First-principles data

1. RbYSnCl6 (P312): HSE06 theoretical energy gap 4.78 eV
2. Sc4Rh2PtZn (R-3m): r2SCAN theoretical energy gap 0.00 eV
3. NaBa2Cu3S5 (C2/m, monoclinic): r2SCAN theoretical energy gap 0.62 eV
4. LiCu2O3 (I-4m2, tetragonal): r2SCAN theoretical energy gap 0.00 eV
5. BaRuV2O8 (P-3, trigonal): HSE06 theoretical energy gap 1.82 eV
6. NbMoS3Se (P1, triclinic): HSE06+D3(BJ) theoretical energy gap 0.00 eV
7. CaAu2Al (Pnma, orthorhombic), (100) facet, 7.5 Å thin film: HSE06 theoretical energy gap 0.00 eV
8. KTi2Br6 (C2/m, monoclinic): HSE06 theoretical energy gap 0.80 eV
9. Cu2CdSiSeTe3 (Cm, monoclinic): HSE06 theoretical energy gap 1.26 eV
10. ordered ZnS0.8Te0.2 (P3m1, trigonal): LDA (remark: doubtful: the gap is so narrow that the bands may be crossed or inverted) theoretical energy gap 0.03 eV
11. RbCdP (P-6m2, hexagonal), in the unit cell of CsCdP: HSE06 theoretical energy gap 0.61 eV
12. NbNi4Ga (P-1, triclinic): r2SCAN+rVV10 theoretical energy gap 0.00 eV
13. ordered Cd0.25Hg0.75Se0.25Te0.75 (R3m, rhombohedral): HSE06 theoretical energy gap 0.25 eV
14. YZrNO2 (I212121, orthorhombic), external pressure of 12 GPa: SCAN+rVV10 theoretical energy gap 2.77 eV
15. Nd4InSbS9 (P43212, tetragonal), structure relaxed at the r²SCAN level: PBE0 (remark: 4f levels left out) theoretical energy gap 3.81 eV; vs experiment: Nd4InSbS9 (tetragonal): band gap = 2.12 eV
16. Na4Be3O5 (C2/c, monoclinic): HSE06 theoretical energy gap 5.00 eV
17. CsMn(SCN)3 (P21/c, monoclinic): HSE06 theoretical energy gap 4.24 eV
18. Ti3MoZn2 (Cmmm, orthorhombic): r2SCAN theoretical energy gap 0.00 eV
19. In4AsSb3 (I-42m), on the lattice of Ga4AsSb3: HSE06 theoretical energy gap 1.23 eV
20. CaEu2NbO6 (P21/c): HSE06 theoretical energy gap 0.00 eV
21. CoTa2Se6 (P-1): HSE06 theoretical energy gap 0.00 eV
22. RbLiO (F-43m, cubic): HSE06 theoretical energy gap 3.04 eV
23. Ba2CaB2O6 (C2/m): HSE06 theoretical energy gap 5.82 eV
24. La2Ni (I4/mcm, tetragonal): LDA theoretical energy gap 0.00 eV